Simulation summary

DFT (PBEsol) predicts that orthorhombic VMoN2 (space group Imm2, no. 44) has a volume of the conventional unit cell (Z = 2) of 73.16 Å³.